Simulation summary

formula	space group	system	functional	result	lab value
arsenic monosulfide (AsS)	#194	under 4.5 GPa	r2SCAN+D3(BJ)	mass density 5.096 g/cm3; mean distance to the closest neighbouring atom 2.631 Å; shortest interatomic distance involving As 2.631 Å	AsS (realgar, P21/c) at ambient pressure: density 3.6 g/cm³
CuCd2GaTe4	I-4	-	r²SCAN	mass density 5.82 g/cm3; energy relative to competing phases 13 meV atom⁻¹; cohesive energy per atom 2.69 eV/atom	-
non-crystalline SiO2–MgO (72 mol% SiO2, 28 mol% MgO)	-	-	a learned potential	ρ 2.374 g/cm3; number of atoms per unit volume 71.279 atoms/nm³; average cation CN 4.155	-
BiCd4O(BO3)3	Cm	-	r²SCAN	mass density 6.42 g/cm3	-
Fe2Al	P-3m1	-	r²SCAN	mass density 6.23 g/cm3; energy relative to competing phases -23 meV atom⁻¹; cohesive energy per atom 4.53 eV/atom; DOS at the Fermi level 0.37 per eV per atom	-
HfZr5N4	#12	-	r²SCAN	mass density 7.93 g/cm3; energy relative to competing phases 52 meV atom⁻¹; cohesive energy per atom 6.96 eV/atom; DOS at the Fermi level 0.48 per eV per atom	-
Ca2Ni4Sb3As	#115	-	r²SCAN	mass density 6.64 g/cm3	-
TaMoCuPt	#47	-	GGA-PBEsol	mass density 15.08 g/cm3; mean distance to the closest neighbouring atom 2.713 Å; a 3.754 Å; b lattice parameter 3.919 Å; lattice constant c 4.009 Å; avg. NN distance at the Cu site (12 neighbors) 2.754 Å	-
CeZn5	P6/mmm	-	r2SCAN+rVV10	mass density 7.57 g/cm3; energy relative to competing phases -1 meV atom⁻¹; cohesive energy per atom 2.43 eV/atom; DOS at the Fermi level 0.55 per eV per atom	-
YHfGe2N5	P21/m	-	r²SCAN	mass density 7.41 g/cm3; energy relative to competing phases 110 meV atom⁻¹; cohesive energy per atom 5.59 eV/atom	-
Hg3As2Br2	#2	-	HSE06+D3	mass density 6.954 g/cm3; mean distance to the closest neighbouring atom 2.508 Å; a 4.472 Å; b lattice parameter 6.006 Å; lattice constant c 8.556 Å; mean nearest-neighbour distance of Br 2.548 Å	-
MgCrSi	P4/nmm	-	GGA-PBEsol	mass density 3.75 g/cm3; energy relative to competing phases 181 meV atom⁻¹; DOS at the Fermi level 0.56 per eV per atom	-